Simulation summary

Calculations on CuCsICl₆ [P1, no. 1] with r²SCAN+rVV10 yield a closest Cu–Cl contact distance of 2.20 Å, a closest I–Cl contact distance of 2.42 Å and a closest Cs–Cl contact distance of 3.40 Å.
With DFT (r2SCAN), we obtain for KAuSe2 [P4/mbm] a ΔH_f of -0.71 eV per atom.
Calculations on Te vacancy in AgGaTe2 [I-42d] with hybrid DFT (HSE06) yield a zero-phonon line for hole capture in charge state -1 of 0.71 eV and an average phonon energy for hole capture in charge state -1 of 16 meV.
With r²SCAN+U shifted to the HSE06 gap, we obtain for UBa₂Na₃O₆ [C2/m, no. 12] a refractive index at 589 nm for light polarized nearly perpendicular to the ab plane of 1.81, a RI at 589 nm (vibration direction 4° from a) of 1.89 and a RI at 589 nm (along b) of 1.90.
Calculations on conduction-band electrons in MoSc₂Ba₃O₉ [P3̄m1, no. 164] with HSE06 with spin–orbit coupling yield a maximum PF/τ at 300 K of 29 ×10¹⁰ W/(m K² s), a maximum PF/τ at 600 K of 45 ×10¹⁰ W/(m K² s) and a maximum PF/τ at 900 K of 50 ×10¹⁰ W/(m K² s).
With DFT (r2SCAN), we obtain for H₆O₂KAlF₆ [Pa3̄, no. 205] a K-projected ⟨ω_ph⟩ of 130 cm-1, an Al-projected ⟨ω_ph⟩ of 449 cm-1, an O-projected ⟨ω_ph⟩ of 481 cm-1, a H-projected ⟨ω_ph⟩ of 1614 cm-1 and a F-projected ⟨ω_ph⟩ of 300 cm-1.
With DFT (r2SCAN), we obtain for amorphous Ca68Ti20Mg12 (remark: a learned potential made the glass; the alloy has partly unmixed) a Kubo-Greenwood resistivity at 300 K of 102 uOhm cm.
With DFT (r2SCAN), we obtain for amorphous Fe₆₃Cr₂₇B₁₀ (remark: a learned potential made the glass) a harmonic lattice specific heat C_V at 500 K of 0.475 J/(g K) and a harmonic lattice specific heat C_V at 600 K of 0.481 J/(g K).